Calculated properties

With EAM (force field), we obtain for monoclinic Pt2NiCo6Ti3 (C2/m, #12) (remark: doubtful: it relaxed to a cell whose proportions differ from the given one's by over 8%) a unit cell volume (24 atoms) of 314.1 Å³. Calculations on Pb2BiTaO6 (R-3) with MACE-MPA-0 (machine-learned potential) yield a unit cell volume (hexagonal axes) of 468.6 Å³ and a number of atoms in the cell of 30. With DFT-PBE, we obtain for monoclinic CdP4 (P2_1/c, #14) a unit cell volume of 211.0 Å³ and a number of formula units Z of 2. With r²SCAN+rVV10, we obtain for tetragonal In13Cd2Pt8LiCs (P4/nmm, #129) a unit cell volume of 1091 Å³ and a number of formula units Z of 2. With DFT-r2SCAN, we obtain for trigonal GaCuBaP2 (P3m1, #156) a unit cell volume of 108.2 Å³ and a number of atoms in the cell of 5. With LAK, we obtain for EuOs4Sb12 (Im-3) a unit cell volume of 864.3 Å³ and a number of formula units Z of 2. Calculations on SiGe4C (P3m1) with GAM yield a unit cell volume (Z = 1) of 119.2 Å³. Calculations on cubic Au4K3Cs12 (Im-3m, #229) with DFT-r2SCAN yield a unit cell volume of 3088 Å³ and a number of formula units Z of 2. Calculations on tetragonal UNI (P4/nmm, #129) with LDA+U yield a unit cell volume (6 atoms) of 141.7 Å³. Calculations on orthorhombic Zr2TiO6 (Immm, #71) with DFT-PBE yield a unit cell volume of 190.6 Å³ and a number of atoms in the cell of 18. Calculations on KGaC (P63/mmc) with HSEsol yield a unit cell volume (6 atoms) of 105.4 Å³. With DFT-HSE06, we obtain for orthorhombic Ta2LiKO6 (Pmm2, #25) a unit cell volume of 125.6 Å³ and a number of atoms in the cell of 10. Calculations on Ta3Cr3C2N4 (P3m1) with MACE-MPA-0 (machine-learned potential) yield a unit cell volume of 117.4 Å³ and a number of formula units Z of 1. With r²SCAN+rVV10, we obtain for trigonal MnTiTe4 (P-3m1, #164) a unit cell volume (Z = 1) of 163.5 Å³. With GFN1-xTB (tight binding), we obtain for orthorhombic Ge4Si (Imma, #74) a unit cell volume of 476.7 Å³, a number of formula units Z of 4 and a volume per atom of 23.84 Å³. With SevenNet-0 (machine-learned potential), we obtain for hexagonal PbFe3Hf3Ge2 (P-62m, #189) a unit cell volume of 148.8 Å³ and a number of formula units Z of 1.